First-principles data

formula	space group	theory	result
IrSc₂Lu₄O₁₂	P1	MACE-MPA-0+D3(BJ) (machine-learned potential)	unit cell volume 232.0 Å³; number of atoms in the cell 19; volume per atom 12.21 Å³
TaTc3C	Pm-3m	DFT-r2SCAN	unit cell volume (Z = 1) 67.20 Å³
NiFePBr	P3m1	DFT-PBEsol	unit cell volume (Z = 1) 57.03 Å³; volume per atom 14.26 Å³
NiLa₂SrTe₅	P4/nmm	DFT-r2SCAN	unit cell volume (Z = 2) 561.2 Å³; volume per atom 31.18 Å³
Ga₂Mo₃Ti₃	Pmm2	DFT-r2SCAN	unit cell volume 124.0 Å³; number of atoms in the cell 8
Sn2Ge3Si3	Pm	GFN1-xTB (tight binding)	unit cell volume 200.4 Å³; number of atoms in the cell 8; volume per atom 25.05 Å³
cubic double perovskite MnSr₂TeO₆	-	DFT-HSE06	unit cell volume 520.0 Å³; number of formula units Z 4
NaHg2GaS4	I-42m	MACE-MPA-0+D3(BJ) (machine-learned potential)	unit cell volume 387.8 Å³; number of formula units Z 2
CrCuS₂	R3m	DFT-r2SCAN	unit cell volume (hexagonal axes, 12 atoms) 195.9 Å³
Mn9Al	Pmc21	DFT-r2SCAN	unit cell volume (Z = 2) 291.6 Å³
ZrCu₂K₂S₄	C2/m	DFT-r2SCAN	unit cell volume (Z = 2) 372.6 Å³
HfTi5Cr6Ge6	P-62m	DFT-r2SCAN	unit cell volume (54 atoms) 825.1 Å³
Nb₂Ti₆CN	Fm3̄m	DFT-HSE06	unit cell volume (40 atoms) 583.4 Å³
V₄NiCoSe₈	P1̄	DFT-PBEsol	unit cell volume (14 atoms) 227.0 Å³
AgCu₂MgO₁₀Se₂	P1	r2SCAN+U	unit cell volume (Z = 1) 213.8 Å³
CsBrCl2	R-3m	DFT-r2SCAN	unit cell volume (hexagonal axes, Z = 3) 403.3 Å³
BiSn₂In₄Co₄Sb	Pm	DFT-PBEsol	unit cell volume 233.6 Å³; number of atoms in the cell 12
In2GaAlAs4	Pmm2	DFT-PBE	unit cell volume 211.4 Å³; number of formula units Z 1; volume per atom 26.43 Å³
defect chalcopyrite In₂ZnTe₄	-	DFT-HSE06	unit cell volume (14 atoms) 481.7 Å³
SnPt₂Sb₃	Pm	DFT-r2SCAN	unit cell volume (Z = 1) 142.0 Å³
GaGeP	P3m1	DFT-PBEsol	unit cell volume (6 atoms) 126.2 Å³
K2Li2AsBr	R3m	PET-OMAD-S+D3(BJ) (machine-learned potential)	unit cell volume (hexagonal axes, Z = 3) 546.0 Å³
RbV3F9	P6/mmm	r2SCAN+U	unit cell volume 190.6 Å³; number of atoms in the cell 13
AlAgPtRu	F4̄3m	DFT (LDA)	unit cell volume (16 atoms) 231.9 Å³
SbGaSe2Te	R3m	PET-OMAD-S+D3(BJ) (machine-learned potential)	unit cell volume (hexagonal axes, 15 atoms) 358.0 Å³
ZnHgTe₂	R3m	RPBE	unit cell volume (hexagonal axes) 420.1 Å³; number of formula units Z 3
CdB₂TiO₆	R3̄	DFT-HSE06	unit cell volume (hexagonal axes) 303.4 Å³; number of formula units Z 3; volume per atom 10.11 Å³
BiIn₂AuSe₂	I4̄m2	DFT-r2SCAN	unit cell volume 372.9 Å³; number of atoms in the cell 12; volume per atom 31.07 Å³
TiTa2W3N6	P3m1	PET-OMat-S (machine-learned potential)	unit cell volume 125.9 Å³; number of atoms in the cell 12; volume per atom 10.49 Å³
Fe₃Cd₂Si	R3̄m	DFT-r2SCAN	unit cell volume (hexagonal axes) 264.9 Å³; number of formula units Z 3
Sn₃PbCl₈	Pm3̄m	r2SCAN+rVV10	unit cell volume (Z = 1) 327.5 Å³
LiRhGa2	Fm-3m	r2SCAN+rVV10	unit cell volume 214.6 Å³; number of atoms in the cell 16